First-principles data

Crystal; Space group; Method; Remark; Result
AgCsF3; I4/mmm; r2SCAN; -; total magnetic moment 0.00 μB/formula unit
Cu3Si2Te2O13; P-1; r2SCAN+D4; the magnetic order is undecided; total spin moment 1.0 μB per formula unit
BiLiSe2; P4/mmm; r2SCAN+rVV10; -; magnetic moment 0.00 μB per formula unit
F6HgMn3O; P63mc; PBE+U; -; net moment 0.00 μB/formula unit
La3Lu5Pd4; Pmm2; r2SCAN; the magnetic order is undecided; net moment 0.63 μB/formula unit
Pt2Al3; P-3m1; r2SCAN; -; magnetic moment 0.00 μB/formula unit
O2Pd; P-3m1; r2SCAN; -; magnetic moment per formula unit 0.00 μB
Nb2PtV; P42/mmc; r2SCAN; -; magnetic moment 0.00 μB per formula unit
As2Ir2K; I4/mmm; r2SCAN; -; net moment per formula unit 0.00 μB
NO2Ti2; C2/m; PBEsol; -; total magnetic moment 0.00 μB/formula unit
S2Se2SnV; P2/m; OFR2; another spin order may be lower; magnetic moment 0.88 μB per formula unit
ZrCuGeP; P4/nmm; r2SCAN; -; total spin moment 0.00 μB per formula unit
Ta2Ni2In; P4/mbm; r2SCAN; -; net moment per formula unit 0.00 μB
ScSn7O16; Immm; r2SCANh; -; net magnetic moment 0.00 μB/formula unit
Ca2N2Ni; I4/mmm; LDA; -; net moment per formula unit 0.00 μB
AlKMo2O8; P-3m1; HSE06; -; net moment 0.00 μB/formula unit